First-principles data

Formula  Symmetry  Case  Method  Remark  Electron effective mass [mₑ]  measured
MgZn$_4$Se$_2$Te$_3$  R3m  +2% [11$\bar{2}$0] uniaxial strain, lateral dimensions fixed  r2SCAN meta-GGA  -  0.14  -
CdZn$_4$O$_5$  I$\bar{4}$m2  -  HSE06 with spin-orbit coupling where it matters, over all directions  -  0.24  -
Pb$_2$Sn$_2$Se$_3$Te  Cm  -  r2SCAN meta-GGA  doubtful  0.31  -
ZrSe$_2$Cl$_{12}$  Fdd2  -  r2SCAN+rVV10  -  12.00  -
Li$_2$CdSiTe$_4$  I$\bar{4}$2m  -  MS1  doubtful  0.19  -
Sr2Zr3O8  C2/m  -  HISS  -  1.17  -
Tl$_4$ZrS$_4$  P$\bar{1}$  -  r2SCAN+rVV10  -  0.85  -
N-Nb$_2$O$_5$  C2/m  -  r2SCAN meta-GGA  -  0.69  Nb2O5 (α): electron mass 4 m_e (oxygen-deficient, n-type, Seebeck effect)
Cu$_3$VSSe$_3$  R3m  -  r2SCAN+rVV10  -  1.62  -
NbVCl6  P-31m  -  r2SCAN+U+rVV10  -  5.80  -
Cd$_3$HgS$_3$Se  Amm2  -  DFT (PBEsol)  -  0.05  -
GdBiO$_2$Br$_2$  P4mm  -  r2SCAN+rVV10  -  0.30  -